AgCuCdSiS4 (space group I-4) by r2SCAN -> distance to the convex hull 11 meV atom⁻¹, E_coh 3.64 eV atom⁻¹, calculated density 4.44 g cm⁻³
Sr5MnFe4O10 (space group Fmmm) by r2SCAN+U -> distance to the convex hull 42 meV atom⁻¹, calculated density 5.25 g cm⁻³
C10H11NO4 (space group P-1) by r2SCAN+rVV10 -> distance to the convex hull 304 meV atom⁻¹, E_coh 4.82 eV atom⁻¹, calculated density 1.49 g cm⁻³
C12H11N5O (space group P2_1) by r2SCAN+rVV10 -> distance to the convex hull 294 meV atom⁻¹, E_coh 4.99 eV atom⁻¹, calculated density 1.45 g cm⁻³
KNaOsF6 (space group P312) by r2SCAN -> distance to the convex hull 41 meV atom⁻¹, E_coh 4.16 eV atom⁻¹, calculated density 3.97 g cm⁻³, formation enthalpy with spin-orbit coupling -2.472 eV atom⁻¹
C10H8N2O3S (space group P-1) by r2SCAN+rVV10 -> distance to the convex hull 236 meV atom⁻¹, E_coh 5.11 eV atom⁻¹, calculated density 1.74 g cm⁻³
Rb2Tl3Br5 (space group C2/m) by r2SCAN+rVV10 -> distance to the convex hull 51 meV atom⁻¹, E_coh 2.93 eV atom⁻¹, calculated density 5.25 g cm⁻³, formation enthalpy with spin-orbit coupling -1.265 eV atom⁻¹
NaAg2AcCl6 (space group R3) by r2SCAN+rVV10 -> distance to the convex hull 87 meV atom⁻¹, E_coh 3.71 eV atom⁻¹, calculated density 4.23 g cm⁻³, formation enthalpy with spin-orbit coupling -1.793 eV atom⁻¹
Ba2Sr2P2O (space group I4/mmm) by r2SCAN+rVV10 -> distance to the convex hull 0.0 meV atom⁻¹, E_coh 4.45 eV atom⁻¹, calculated density 4.45 g cm⁻³
Ba3ZnGe2O8 (space group P-3m1) by r2SCAN -> distance to the convex hull 42 meV atom⁻¹, E_coh 5.17 eV atom⁻¹, calculated density 5.94 g cm⁻³
Rb2NpI4Cl2 (space group C2/m) by r2SCAN+rVV10 -> distance to the convex hull 19 meV atom⁻¹, E_coh 3.39 eV atom⁻¹, calculated density 4.68 g cm⁻³, formation enthalpy with spin-orbit coupling -1.717 eV atom⁻¹
Cs2RbAlAs2 (space group Ibam) by r2SCAN+rVV10 -> distance to the convex hull 1 meV atom⁻¹, E_coh 2.72 eV atom⁻¹, calculated density 4.15 g cm⁻³